crystal optics for second-harmonic generation (r²SCAN's bands, shifted to HSE06's gap) predicts that Li2ZnSiTe4 (I-42m) (wavelength: 10600) has a birefringence (λ = 10600 nm) of 0.151 and a short-wavelength phase-matching limit of the SHG output of 731 nm.